Calculated properties

r2SCAN+D3(BJ) predicts that an aluminum substitutional on zinc in Cu2ZnSnO4 [No. 25] (on 1 of 4 sublattice sites) has an electronic DOS in a window of about ±0.4 eV centered on the Fermi energy of 0.133 states/eV per atom, a degree of spin polarisation around E_F of -55.52 %, a net spin magnetization integrated over the cell of 3.003 μ_B and a largest on-site spin moment of 0.628 μ_B.
r2SCAN+rVV10 gives non-crystalline Al–Ge–Zr–O (28.6 at.% Al, 7.6 at.% Ge, 1.9 at.% Zr and 61.9 at.% O) (remark: a learned potential made the glass; this method failed its lab check; its conductivities tend to be low) a thermal conductivity at 600 K from Allen-Feldman theory of 1.45 W/(m·K).
r2SCAN+rVV10 gives ThGeTe [I4/mmm] a width of the hyperbolic region of 0.64 eV and a mean imaginary dielectric constant ε₂ due to interband transitions at wavelengths of 800 to 2500 nm of 4.8.
DFT-r2SCAN gives KHTeOF4 [P21] a position of the strongest Raman peak of 490 1/cm, an area % of the strongest Raman peak of 17, a differential Raman cross section per unit volume of the strongest line of 41 ×10⁻⁹ per cm per sr, a total Raman scattering efficiency of 240 ×10⁻⁹ per cm per sr and an average ion-clamped dielectric constant of 2.24.
DFT-HSE06 gives the (10-11) facet of Sr4RuO6 [No. 167] (Sr-terminated, with O beneath, from the bulk band edges) a surface electron affinity of 1.69 eV.
DFT-r2SCAN gives Ti2FeNi9 [No. 123] a K_0 of 213 GPa.
BEEF-vdW gives Fe8Ga [No. 139] (remark: doubtful: it includes the strain energy of another functional's geometry) an E_form of -0.04 eV/atom.
DFT-r2SCAN predicts that Sr2AuIn2 [No. 12] (remark: metallic, and in good metals electrons carry most of the heat) has a K/G of 2.70, a longitudinal sound velocity v_L of 3.06 km/s, a transverse speed of sound of 1.52 km/s, a Debye velocity of 1.71 km/s, a T_Debye of 163 K and a minimum lattice thermal conductivity of 0.35 W/(m·K).
DFT-HSE06 gives a niobium substitutional on zirconium in non-crystalline ZrSiO4 (arithmetic mean over sites) (remark: this method failed its lab check; a learned potential made the glass) an effective on-site correlation energy U at charge 0 of 0.94 eV.
r2SCAN shifted to the HSE06 gap predicts that LiLa2AsO6 [No. 12] has a n_∞ of 2.04, an ε_inf of 4.15, a n at 589 nm of 2.07, a long-wavelength birefringence of 0.029, a Δn at 589 nm of 0.031 and a constringence of 44.
r2SCAN shifted to the HSE06 gap predicts that Li2InIO6 [No. 146] has a direct absorption onset at α = 1 μm⁻¹ of 3.97 eV, a theoretical excess of the optical onset over the energy gap of 0.51 eV, a direct absorption onset at α = 10 μm⁻¹ of 4.69 eV, an absorption coefficient at 589 nm from direct transitions of 0.00 per μm and a limiting efficiency of a 0.5-micrometre-thick solar cell based on the direct absorption spectrum of 0.3 %.
DFT-PBEsol gives a vanadium substitutional on tungsten in WPbO4 [No. 198] (on 1 of 4 sublattice sites) a theoretical max. energy gap near E_F of 3.525 eV and a theoretical highest occupied to lowest unoccupied eigenvalue gap of 0.000 eV. Measurements on undoped WPbO4 (scheelite, I41/a) find a band gap of 3.9 eV.
r2SCAN+U gives Fe2V3O8 [No. 36] a largest sphere-integrated spin magnetic moment of 3.91 μ_B, an average spin splitting in the highest 1 eV of occupied states of 0.001 eV, a mean spin splitting ⟨ΔE_s⟩ of the empty bands (lowest 1 eV) of 0.005 eV and an energy of the lowest competing magnetic order relative to the lowest altermagnetic order of 1.6 meV per magnetic atom.
DFT-r2SCAN predicts that a statistically disordered mixed crystal of Zr2NiP0.5As1.5 [No. 194] has a mean first-shell distance R for Zr–P pairs of 2.62 Å, a mean first-shell distance R for Zr–As pairs of 2.70 Å, a mean first-shell distance R for Ni–P pairs of 2.17 Å and a mean first-shell distance R for Ni–As pairs of 2.26 Å.
DFT-r2SCAN gives bismuth oxide [No. 114] a lowest zone-center optical phonon frequency (negative if imaginary) of 29.76 1/cm, a mean electronic dielectric constant ε_∞ of 5.717, a direction-averaged n(0) of 2.391 and a birefringence Δn (n_e − n_o) of 0.028. Experimentally, Bi2O3 (monoclinic, P21/c) has a refractive index of 2.45 (at 589 nm, only one index listed).
DFT-r2SCAN gives Sr4CoN3 [No. 187] (remark: the magnetic order is undecided) a maximum local moment m_max of 0.39 μ_B, a saturation magnetization of 0.00 T, an abs(P(E_F)) of 15 % and an energy by which FM order is favored over the best competing order of 3 meV per magnetic atom.